Calculated properties

DFT (r2SCAN) run on Zr2Ti4C3Sb3 [C2/c] finished: energy above hull = 69 meV/atom, cohesive energy = 5.85 eV/atom, states at Fermi level = 0.58 per eV per atom, unenhanced Sommerfeld coefficient = 16.3 mJ/(mol K²), density = 6.71 g/cm³, formation energy with spin-orbit coupling = -0.795 eV/atom
DFT (r2SCAN) run on Sn₆RhSc₂ [Cmmm] finished: energy above hull = 25 meV/atom, cohesive energy = 4.11 eV/atom, states at Fermi level = 0.48 per eV per atom, unenhanced Sommerfeld coefficient = 10.17 mJ/(mol K²), density = 7.29 g/cm³, formation energy with spin-orbit coupling = -0.433 eV/atom
DFT (r2SCAN) run on Fe₂Y₇Te₂ [Imm2] finished: energy above hull = 54 meV/atom, cohesive energy = 4.41 eV/atom, states at Fermi level = 0.34 per eV per atom, unenhanced Sommerfeld coefficient = 8.7 mJ/(mol K²), density = 5.47 g/cm³, formation energy with spin-orbit coupling = -0.528 eV/atom
DFT (r2SCAN) run on MnMoLaSi₂ [I-4m2] finished: energy above hull = 65 meV/atom, cohesive energy = 4.95 eV/atom, states at Fermi level = 0.53 per eV per atom, unenhanced Sommerfeld coefficient = 6.20 mJ/(mol K²), density = 6.15 g/cm³
DFT (r2SCAN) run on Ni₈Ge [I4/mmm] finished: energy above hull = 35 meV/atom, cohesive energy = 4.64 eV/atom, states at Fermi level = 0.91 per eV per atom, unenhanced Sommerfeld coefficient = 19.26 mJ/(mol K²), density = 9.29 g/cm³
r2SCAN+rVV10 run on IrLa₆Se₅ [C2/m] finished: energy above hull = 0.0 meV/atom, cohesive energy = 5.91 eV/atom, states at Fermi level = 0.57 per eV per atom, unenhanced Sommerfeld coefficient = 16.2 mJ/(mol K²), density = 6.95 g/cm³, formation energy with spin-orbit coupling = -2.030 eV/atom
r2SCAN+rVV10 run on RbK2HfI8 [P2/m] finished: energy above hull = 111 meV/atom, cohesive energy = 2.96 eV/atom, states at Fermi level = 0.07 per eV per atom, unenhanced Sommerfeld coefficient = 2.2 mJ/(mol K²), density = 4.01 g/cm³, formation energy with spin-orbit coupling = -1.195 eV/atom
DFT (r2SCAN) run on GaZn₅Mn₂ [Pbam] finished: energy above hull = 0.0 meV/atom, cohesive energy = 2.20 eV/atom, states at Fermi level = 0.26 per eV per atom, unenhanced Sommerfeld coefficient = 4.88 mJ/(mol K²), density = 7.51 g/cm³
r2SCAN+rVV10 run on Cr5Te8 [P-3m1] finished: energy above hull = 12 meV/atom, cohesive energy = 3.41 eV/atom, states at Fermi level = 0.32 per eV per atom, unenhanced Sommerfeld coefficient = 9.6 mJ/(mol K²), density = 6.46 g/cm³, formation energy with spin-orbit coupling = -0.429 eV/atom
DFT (r2SCAN) run on ordered GeSe₀.₂S₀.₈ [C2/m] finished: energy above hull = 156 meV/atom, cohesive energy = 3.51 eV/atom, states at Fermi level = 0.003 per eV per atom, unenhanced Sommerfeld coefficient = 0.012 mJ/(mol K²), density = 4.68 g/cm³
r2SCAN+U+rVV10 run on NiClF2 [R-3m] finished: energy above hull = 277 meV/atom, states at Fermi level = 0.20 per eV per atom, unenhanced Sommerfeld coefficient = 1.92 mJ/(mol K²), density = 3.34 g/cm³
DFT (r2SCAN) run on Pd4Cu3Ge [I4/mmm] finished: energy above hull = 17 meV/atom, cohesive energy = 4.26 eV/atom, states at Fermi level = 0.29 per eV per atom, unenhanced Sommerfeld coefficient = 5.52 mJ/(mol K²), density = 10.6 g/cm³